First-principles data

| compound | space group | case | method | remark | result |
|---|---|---|---|---|---|
| Pd<sub>4</sub>Ag<sub>3</sub>Te | No. 139 | - | DFT-r2SCAN | - | total DOS at the Fermi energy calculated with SOC 0.42 per eV per atom |
| YRhPt<sub>4</sub> | No. 65 | - | DFT-r2SCAN | - | CIELAB lightness L* 83; CIELAB a* 2; b* (CIELAB color) 2; CIELAB chroma C* 3 |
| CoRh<sub>3</sub> | No. 187 | - | DFT-r2SCAN | - | maximum ρλ over the transport axes 15.3 ×10⁻¹⁶ Ω m² |
| Ta4C3Si | Pmm2 | - | SevenNet-l3i5 (machine-learned potential) | doubtful: it relaxed to a cell whose proportions differ from the given one's by over 8% | min. optical phonon freq. at Γ (imag. as negative) 33.91 cm-1 |
| SrPtBi<sub>2</sub> | No. 65 | - | r2SCAN+rVV10 | - | ε′(633 nm) 2.8; imaginary part of the dielectric function at 633 nm 15 |
| wurtzite aluminum nitride | No. 186 | (C<sub>N</sub> + Sc<sub>Al</sub>) complex | DFT-r2SCAN | C_N–Sc_Al(+4) may not be converged | trap level E<sub>t</sub> − E<sub>v</sub> (4+/3+) -0.26 eV |
| Tl<sub>2</sub>SnO<sub>3</sub> | No. 62 | - | DFT-r2SCAN | - | average Tl vibrational frequency ω<sub>av</sub> 62 cm-1; average Sn vibrational frequency ω<sub>av</sub> 196 cm-1; average O vibrational frequency ω<sub>av</sub> 385 cm-1 |
| tetragonal NbRu(110)/monoclinic Y<sub>2</sub>SiO<sub>5</sub>(20-1) | - | - | r2SCAN+rVV10 | this method failed a lab check: work of separation | interfacial work of separation 1.94 J/m² |